| Formula | Symmetry | System | Theory | Result |
|---|---|---|---|---|
| AcCr4Se8 | R-3m | - | r²SCAN + spin-orbit coupling | magneto-crystalline anisotropy energy density K_MCA -1.94 MJ/m³; magnetocrystalline energy -0.99 meV per magnetic atom; spin magnetization μ₀M 0.40 T |
| C3NbW2 | P-62m | - | r²SCAN | density ρ 12.76 g/cm3; decomposition energy (negative if stable) 169 meV/atom; cohesive energy (E_coh) 7.70 eV per atom; density of states at the Fermi energy 0.36 per eV per atom |
| YSc2Te4 | Cmcm | - | r²SCAN+rVV10 | Sc–Te nearest-neighbor distance 2.87 angstrom; Y–Te nearest-neighbor distance 3.07 angstrom |
| Ti3InAl2 | P4/mmm | - | r²SCAN | real part of the dielectric function at 633 nm 1.3; imaginary part of the dielectric function at 633 nm 17 |
| ClCsO2 | Cmcm | - | HSE | calculated bandgap energy 4.20 eV |
| CdSnF6 | R-3 | self-trapped hole | r²SCAN | self-trapping energy E_ST 1.47 eV; height of the level above the top of the valence band 3.75 eV; structural distortion energy ΔE_dist 2.28 eV |
| F6PtZn | R-3 | O_{F} | HSE | trap level E_t − E_v (+/0) 0.43 eV; donor ionization energy (+/0) 3.93 eV; acceptor ionization energy (0/−) 3.31 eV; trap depth E_c − E_t (0/−) 1.06 eV |
| CeIrSn | P-62m | - | r²SCAN | E_form -0.91 eV per atom |
| AsSc2Te | R-3m | - | PET-MAD-S 1.6 (machine-learned potential) | lowest q = 0 optical phonon frequency ν_opt (minus sign if imaginary) 112.6 cm^-1 |
| CuTaTi | P4/nmm | on the lattice of TiWCu | LDA | calculated bandgap energy 0.00 eV |
| Co2HfSi | Cmcm | - | r²SCAN | average partial charge on cobalt by Bader partitioning -0.66 e; average partial charge on hafnium by Bader partitioning 1.61 e; average partial charge on silicon by Bader partitioning -0.28 e |
| C11H12FIN4O3 | P1 | at 0.5 GPa | r²SCAN+D3(BJ) | maximum first-shell bond length around carbon 1.431 angstrom; volume change -3.564 % |
| Pt5Pu | P6/mmm | - | r²SCAN | ω_p 4.44 eV; rms electron group velocity at E_F 4.14 ×10⁵ m/s; minimum plasma frequency 3.56 eV; maximum plasma frequency 5.82 eV |
| (001)-oriented GeS7Sb4 surface | P21/m | outermost layer S, subsurface Ge, from the bulk band edges | HSE | surface electron affinity (EA) 4.23 eV |
| Ge2I6Zn | Cm | Ga_{Ge} | derived from HSE06, and from the study of a defect (r²SCAN, against HSE06's band edges) | ΔE between dopant acceptor level E_A and nearest band edge 1.10 eV |
| AlVO4 | P-1 | - | HSE | calculated bandgap energy 4.84 eV |
| B6F2Li2O9 | Cc | - | r²SCAN | rate of change of the band gap with pressure 95.6 meV/GPa; calculated hydrostatic deformation potential of the gap (dE_g/dlnV) -3.05 eV; calculated volume deformation potential of the minimum direct band gap -3.36 eV; inverse volume compressibility 31.9 GPa |
| PdCr2O6 | Pnnm | - | PBEsol+DMFT at 600 K | proportion of states on the magnetic ions at the poorer edge of the DMFT band gap, defined as 0 if the gap is absent or set by a broad band 0.00 % |
| NSbSr4Te | Cmcm | - | r²SCAN+rVV10 shifted to the HSE06 gap | refractive index n_a at 589 nm 3.04; b-axis refractive index at 589 nm 2.87; refractive index n_c at 589 nm 3.09 |
| CuPPtS2 | Cmc21 | at 300 K | r²SCAN | percentage ratio of third-order to harmonic forces under classical thermal sampling 14; percentage of the inverse lifetime of heat-carrying phonons due to four-phonon collisions 11; percentage contribution of tunneling to thermal conductivity 1 |
| Ca3RhO6 | R-3 | - | r²SCAN | mean on-site force constant Φ_ii of Ca 138 N/m; mean on-site force constant Φ_ii of Rh 595 N/m; mean on-site force constant Φ_ii of O 172 N/m |
| CoGa3Ir2 | P4/mmm | - | r²SCAN | volume-normalized absorption cross section of a small nanosphere in water (400–700 nm) 16 μm²/μm³; volume-normalized absorption cross section of a small nanosphere in water (700–1350 nm) 5.7 μm²/μm³ |
| BrLa2S5Sb | Pnma | - | r²SCAN | electron effective mass along the b axis 0.092 mₑ; m_e* along a 4.6 mₑ; electron effective mass along the c axis 32 mₑ |
| HfZrTiNb | P4mm | - | r²SCAN | real part of the dielectric function at 633 nm -4.5; imaginary part of the dielectric function at 633 nm 25 |